{"formula": "LiMg6Ga", "sg": "Amm2", "xc": "DFT-r2SCAN", "total spin moment per formula unit [μB]": 0.00}
{"formula": "CaLaH5", "sg": "P4/mmm, No. 123", "xc": "DFT-PBEsol", "total spin moment per formula unit [μB]": 0.00}
{"formula": "UZrC2", "sg": "R-3m", "xc": "DFT-r2SCAN", "total spin moment per formula unit [μB]": 0.00}
{"formula": "MgMn2Co4Zn", "sg": "P4/mmm, No. 123", "xc": "DFT-r2SCAN", "total spin moment per formula unit [μB]": 11.48}
{"formula": "PbMn2Br6", "sg": "C2/m, No. 12", "xc": "r2SCAN+rVV10", "remark": "other calculations of this phase find no net moment", "total spin moment per formula unit [μB]": 10.00}
{"formula": "tetragonal dimanganese antimonide", "sg": "P4/nmm, No. 129", "xc": "DFT-r2SCAN", "remark": "the magnetic order is undecided", "total spin moment per formula unit [μB]": 0.88}
{"formula": "Cu3MnSb2", "sg": "P4mm", "xc": "DFT-PBE", "total spin moment per formula unit [μB]": 3.79}
{"formula": "CsTb7Ni4Cu12Si14Sb2", "sg": "P4mm, No. 99", "xc": "DFT-r2SCAN", "remark": "4f moments left out", "total spin moment per formula unit [μB]": 0.00}
{"formula": "LaFe2Co3", "sg": "P6/mmm, No. 191", "xc": "DFT-PBE", "total spin moment per formula unit [μB]": 8.90}
{"formula": "C10H14ClMnN5O5", "sg": "P-1", "xc": "r2SCAN+rVV10", "total spin moment per formula unit [μB]": 0.00}
{"formula": "Mo2Ni8Pd", "sg": "C2/m, No. 12", "xc": "DFT-r2SCAN", "total spin moment per formula unit [μB]": 3.83}
{"formula": "Sn2VO6", "sg": "Pbcn", "xc": "r2SCAN+U+rVV10", "remark": "the magnetic order is undecided", "total spin moment per formula unit [μB]": 1.00}
{"formula": "Hf3VTe8", "sg": "R-3m", "xc": "DFT (LDA)", "remark": "doubtful", "total spin moment per formula unit [μB]": 1.32}
{"formula": "ThBi", "sg": "Fm-3m, No. 225", "xc": "DFT-r2SCAN", "total spin moment per formula unit [μB]": 0.00}
{"formula": "RbBaGdH6", "sg": "P-62c, No. 190", "xc": "DFT-r2SCAN", "total spin moment per formula unit [μB]": 0.00}
{"formula": "Ag2In2SeS3", "sg": "C2, No. 5", "xc": "r2SCAN+rVV10", "total spin moment per formula unit [μB]": 0.00}